Computed values

Compound & Space group & System & Functional & Remark & Result \\
\hline
Ag$_{2}$Ga$_{2}$S$_{3}$Se & #160 & - & r2SCAN+D3(BJ) & - & N(E) within ~0.2 eV of E$_{F}$ 0.356 states/eV per atom \\
NbO-type WN & - & -1% biaxial strain in the (001) plane & LAK & - & N(E) within ~0.2 eV of E$_{F}$ 0.234 states/eV per atom; strain energy per atom 7.024 meV per atom; average in-plane stress (σ$_{xx}$ + σ$_{yy}$)/2 (tensile > 0) -9.171 GPa \\
Ge$_{2}$SSe$_{2}$Te & #156 & - & DFT (r2SCAN) & - & N(E) within ~0.2 eV of E$_{F}$ 0.321 states/eV per atom \\
CoNi$_{8}$ & #139 & - & HISS & - & N(E) within ~0.2 eV of E$_{F}$ 0.195 states/eV per atom; electron spin polarization in an energy window around E$_{F}$ -7.56 %; largest atomic spin magnetic moment 2.228 μB \\
CaAg$_{2}$ & #74 & - & DFT-PBEsol & - & N(E) within ~0.2 eV of E$_{F}$ 0.374 states/eV per atom \\
Ta5Fe & P4/mmm & +2.4% biaxial strain in the (100) plane & DFT (LDA) & - & N(E) within ~0.2 eV of E$_{F}$ 0.913 states/eV per atom; electron spin polarization in an energy window around E$_{F}$ 4.23 %; largest atomic spin magnetic moment 0.518 μB \\
Hf2GaC & R-3m & +1.5% uniaxial strain along [11-20], other dimensions held & r2SCAN+SOC & - & N(E) within ~0.2 eV of E$_{F}$ 0.266 states/eV per atom; ⟨v$_{F}$⟩ 6.637 10⁵ m/s \\
LaCaSi4 & P6/mmm & - & DFT (r2SCAN) & - & N(E) within ~0.2 eV of E$_{F}$ 0.484 states/eV per atom; ħω_p (directional average) 4.798 eV; basal-plane Drude plasma energy ħω_p 5.430 eV; c-axis Drude plasma frequency 3.175 eV; direction-averaged ρλ 14.57 10⁻¹⁶ Ω m²; in-plane ρ$_{0}$ × λ (⊥ c) 11.68 10⁻¹⁶ Ω m² \\
Ni$_{3}$Cu & #123 & (110) slab, 3.5 Å film & DFT-PBEsol & - & N(E) within ~0.2 eV of E$_{F}$ 1.629 states/eV per atom; electron spin polarization in an energy window around E$_{F}$ -76.28 %; largest atomic spin magnetic moment 0.771 μB \\
Rh$_{3}$Ga$_{2}$Al & #123 & - & DFT (r2SCAN) & - & N(E) within ~0.2 eV of E$_{F}$ 0.354 states/eV per atom; Hill-averaged shear modulus G$_{H}$ 85.64 GPa; Young's modulus E in the Hill approximation 226.5 GPa; C$_{11}$ 306.4 GPa; C$_{12}$ 165.5 GPa; C$_{13}$ 165.7 GPa \\
FeB-type MnB & - & +0.75% biaxial strain in the (010) plane & DFT (r2SCAN) & - & N(E) within ~0.2 eV of E$_{F}$ 0.222 states/eV per atom; electron spin polarization in an energy window around E$_{F}$ -25.30 %; largest atomic spin magnetic moment 2.304 μB; strain energy per atom 1.441 meV per atom; average in-plane stress (σ$_{xx}$ + σ$_{yy}$)/2 (tensile > 0) 3.780 GPa \\
V2Rh3Pt & Cmmm & - & MS-B86bl & - & N(E) within ~0.2 eV of E$_{F}$ 0.919 states/eV per atom \\
Mo$_{2}$Ru$_{4}$AgAl & #166 & -3.6% uniaxial strain along [0001], other dimensions held & DFT-PBEsol & - & N(E) within ~0.2 eV of E$_{F}$ 0.341 states/eV per atom; strain energy per atom 26.57 meV per atom; uniaxial stress (tension positive) -17.63 GPa \\
MgLaZn2Ga & I-4m2 & - & TM & - & N(E) within ~0.2 eV of E$_{F}$ 0.557 states/eV per atom \\
Nb$_{4}$W & #87 & - & PBEsol+SOC & - & N(E) within ~0.2 eV of E$_{F}$ 1.124 states/eV per atom \\
MgYPd & #189 & - & hybrid DFT (HSE06) & - & N(E) within ~0.2 eV of E$_{F}$ 0.656 states/eV per atom \\
V$_{2}$Sn & #139 & - & OFR2 & - & N(E) within ~0.2 eV of E$_{F}$ 0.662 states/eV per atom; ⟨v$_{F}$⟩ 3.232 10⁵ m/s \\
Ge4Si3C & P3m1 & - & DFT (LDA) & - & N(E) within ~0.2 eV of E$_{F}$ 0.086 states/eV per atom \\
Co$_{3}$Ga$_{2}$Ge$_{2}$ & #71 & - & DFT (r2SCAN) & - & N(E) within ~0.2 eV of E$_{F}$ 0.471 states/eV per atom \\
SnSi$_{4}$C$_{3}$Ge$_{2}$ & #44 & +0.5% biaxial strain in the (100) plane & r2SCAN+rVV10 & - & N(E) within ~0.2 eV of E$_{F}$ 0.146 states/eV per atom; strain energy per atom 0.238 meV per atom; average in-plane stress (σ$_{xx}$ + σ$_{yy}$)/2 (tensile > 0) 0.577 GPa \\
TiRu$_{4}$Pt & #216 & on the lattice of TiCo4Pt & DFT (r2SCAN) & - & N(E) within ~0.2 eV of E$_{F}$ 1.128 states/eV per atom \\
Y3RhPd2InSn2 & Amm2 & (110) surface, 7.1 Å film & DFT (r2SCAN) & - & N(E) within ~0.2 eV of E$_{F}$ 0.464 states/eV per atom \\
LuSi$_{2}$ & #141 & - & hybrid DFT (HSE06) & - & N(E) within ~0.2 eV of E$_{F}$ 0.253 states/eV per atom \\
MoRu5 & Cmmm & - & hybrid DFT (HSE06) & - & N(E) within ~0.2 eV of E$_{F}$ 0.789 states/eV per atom \\
CaAuLi$_{3}$ & #107 & - & DFT-PBEsol & - & N(E) within ~0.2 eV of E$_{F}$ 0.515 states/eV per atom; Hill-averaged shear modulus G$_{H}$ 10.27 GPa; Young's modulus E in the Hill approximation 26.73 GPa; C$_{11}$ 38.61 GPa; C$_{12}$ 23.93 GPa; C$_{13}$ 14.36 GPa \\
ordered Hf$_{0.5}$Ti$_{0.5}$Ag & #99 & (110) slab, 4.7 Å film & DFT-PBEsol & - & N(E) within ~0.2 eV of E$_{F}$ 1.293 states/eV per atom \\
Ga$_{5}$Al$_{7}$ & #12 & (100) slab, 19.7 Å film & DFT (r2SCAN) & doubtful & N(E) within ~0.2 eV of E$_{F}$ 0.368 states/eV per atom \\
Au$_{5}$Zn$_{3}$ & #123 & - & DFT (LDA) & - & N(E) within ~0.2 eV of E$_{F}$ 0.242 states/eV per atom \\
HgBiP & #156 & on the lattice of HgSbP & vdW-DF3-opt2 & - & N(E) within ~0.2 eV of E$_{F}$ 0.329 states/eV per atom; ⟨v$_{F}$⟩ 9.163 10⁵ m/s \\
LaCoSi & #109 & on the lattice of LaPdSi & r2SCAN+rVV10 & - & N(E) within ~0.2 eV of E$_{F}$ 1.025 states/eV per atom \\
WReS$_{3}$Te & #156 & - & rVV10 & - & N(E) within ~0.2 eV of E$_{F}$ 0.395 states/eV per atom \\
h-TiAl$_{2}$ & - & at 3 GPa & DFT (LDA) & - & N(E) within ~0.2 eV of E$_{F}$ 0.439 states/eV per atom \\